DFT results

LDA (VWN) gives trigonal Fe₃Al₂Ge in P3̄m1 (remark: other calculations of this phase find no net moment) a total spin moment of 0.83 μB/formula unit.

r2SCAN meta-GGA gives tetragonal RbSrSb in P4/nmm a total spin moment of 0.00 μB per formula unit.

r2SCAN meta-GGA predicts that rhombohedral sodium hexafluorophosphate in R3 has a magnetic moment of 0.00 μB/formula unit.

optB86b-vdW gives Ta3NbC2S4 in P3m1 a total spin moment per formula unit of 0.00 μB.

DFT-LDA gives CrGaS2Br2 in Pmm2 (remark: another spin order may be lower) a total magnetic moment per formula unit of 3.0 μB.

r²SCAN+U predicts that tetragonal K₁₁Mn₄O₁₆ in I4̄2m has a total spin moment of 7.00 μB/formula unit.

DFT (PBE) predicts that cubic Fe₈Co₃Si₅ in Pm3̄m (remark: another spin order may be lower) has a total spin moment of 12.43 μB per formula unit.

r²SCAN+rVV10 gives tetragonal Rb₂Na₃TlSe₄ in P4₂/mcm a net moment of 0.00 μB per formula unit.

r2SCAN meta-GGA predicts that cubic perovskite BaCrO3 in Pm-3m has a net moment of 0.00 μB/formula unit.

r2SCAN meta-GGA predicts that orthorhombic NaVTeO₆ in Imma has a total magnetic moment of 0.00 μB per formula unit.

r2SCAN meta-GGA predicts that hexagonal EuAlO(BO₃) in P6̄ has a magnetic moment per formula unit of 7.0 μB.

r²SCAN+rVV10 gives tetragonal TbInSb₂ in P4/mmm (remark: 4f moments left out) a total spin moment of 0.00 μB/formula unit.

r²SCAN+rVV10 gives monoclinic In₃Se₂S₂ in C2/m a total spin moment of 0.00 μB per formula unit.

r2SCAN meta-GGA predicts that tetragonal Fe₆CoPt₂Rh in P4mm (remark: another spin order may be lower) has a total spin moment per formula unit of 21.04 μB.

r2SCAN meta-GGA predicts that monoclinic AgCdInPo₃ in Cm has a total spin moment per formula unit of 0.00 μB.

DFT (PBE) predicts that trigonal Mn₂HgS₃ in P3m1 (remark: other calculations of this phase find no net moment) has a net moment of 9.89 μB/formula unit.

DFT-LDA predicts that tetragonal YNi₂Zn₂ in I4/mmm has a magnetic moment per formula unit of 0.00 μB.

r2SCAN meta-GGA gives monoclinic FeZrO₃F₂ in C2/c a magnetic moment of 0.00 μB/formula unit.

mTASK gives tetragonal TaTi₂O₆ in P4₂/mnm a total magnetic moment of 1.00 μB/formula unit.

r2SCAN meta-GGA predicts that triclinic Lu₈Ge₃VO₂₀ in P1 (remark: the magnetic order is undecided) has a total magnetic moment of 1.00 μB per formula unit.

r2SCAN meta-GGA predicts that orthorhombic BaSrPtZn in Amm2 has a net moment per formula unit of 0.00 μB.

DFT (PBEsol) predicts that B-Nb2O5 in C2/c has a net magnetic moment per formula unit of 0.00 μB.

r2SCAN meta-GGA gives Sr4AgTe5 in I4/m a magnetic moment of 0.00 μB per formula unit.

r2SCAN meta-GGA predicts that Ga7Al24CrN32 in Cm (remark: the magnetic order is undecided) has a magnetic moment per formula unit of 3.00 μB.

r2SCAN meta-GGA gives rhombohedral Mn₂Co₃ in R3̄m a total magnetic moment per formula unit of 12.35 μB.

HISS predicts that hexagonal MoRu₂Co in P6̄m2 (remark: doubtful: the run may have ended in a false, metastable or unconverged electronic or spin state; another spin order may be lower) has a net magnetic moment of 3.40 μB/formula unit.

vdW-DF-cx predicts that rhombohedral cadmium phosphorus triselenide in R3̄ has a magnetic moment per formula unit of 0.00 μB.

DFT (PBE) predicts that cubic Ta₃NiGa₂B in Fd3̄m has a magnetic moment of 0.00 μB/formula unit.

r2SCAN meta-GGA predicts that tetragonal Cs₂BaBr₄ in I4̄2d has a total magnetic moment of 0.00 μB/formula unit.

r2SCAN meta-GGA predicts that triclinic lanthanum metaborate in P1 has a magnetic moment of 0.00 μB/formula unit.

r²SCAN+rVV10 predicts that BiI3 in P63/mcm has a magnetic moment of 0.00 μB per formula unit.

r2SCAN meta-GGA gives orthorhombic NiVO₃ in Cmcm a magnetic moment of 0.00 μB/formula unit.